Computed values

When TlAlCl2F4 (space group #12) is calculated with r2SCAN, the ⟨d_NN⟩ (Al site, 4-fold coordination) is 1.764 angstrom.